formula; space group; theory; remark; result
ZrHf₃O₈; Amm2, no. 38; DFT-PBE; -; "conventional cell volume 271.3 Å³; number of formula units Z 2"
In₂Sr₄PN; Amm2, no. 38; DFT-PBE; -; "unit cell volume 488.5 Å³; number of formula units Z 2"
SnIrBaO₆; P312, no. 149; TM; -; cell volume (9 atoms) 142.9 Å³
BSe; R3̄m, no. 166; r2SCAN+D4; doubtful: the cell may not be fully relaxed; "conventional cell volume (hexagonal axes, Z = 6) 195.1 Å³; volume per atom 16.26 Å³"
InKSe₂; P3̄m1, no. 164; DFT-PBEsol; -; "unit cell volume 107.3 Å³; number of formula units Z 1"
PtHfSi; F4̄3m, no. 216; SevenNet-l3i5 (machine-learned potential); -; "cell volume 226.9 Å³; number of formula units Z 4"
U₂NBiSe₂; P4̄m2, no. 115; DFT-PBEsol; -; "unit-cell volume 124.4 Å³; number of formula units Z 1"
SnPbSSe; Pmm2, no. 25; PET-OMat-S (machine-learned potential); -; cell volume V (Z = 1) 112.9 Å³
B2 RhY; -; DFT-r2SCAN; -; volume of the unit cell (2 atoms) 39.90 Å³
SiH₃F; P2₁/c, no. 14; HSE06+D3; -; "unit cell volume (20 atoms) 272.8 Å³; volume per atom 13.64 Å³"
Ni₂YSi₂; I4/mmm, no. 139; DFT-PBE; -; "cell volume 150.6 Å³; number of formula units Z 2"
NbNaSe₂; P6₃/mmc, no. 194; optB86b-vdW; -; volume of the unit cell (8 atoms) 162.5 Å³
GaInSeS; P3̄m1, no. 164; DFT-HSE06; -; "unit cell volume 226.3 Å³; number of atoms in the cell 8"
Zr2TeSe6; C2/m; DFT-PBEsol; -; unit cell volume (Z = 2) 461.7 Å³
PbCdOCl2; P21/c; DFT-PBEsol; -; "unit cell volume 446.3 Å³; number of atoms in the cell 20; volume per atom 22.32 Å³"
Sc3Ru2Ag; P4/mmm; DFT-r2SCAN; -; cell volume (Z = 1) 105.0 Å³